DFT results

Q: What does DFT-r2SCAN give for melt-quenched amorphous In–Ga–Zr–O (16.7 at.% In, 11.4 at.% Ga, 9.9 at.% Zr and 62 at.% O) (remark: a learned potential made the glass)?
A: The low-frequency dielectric constant is 16.049.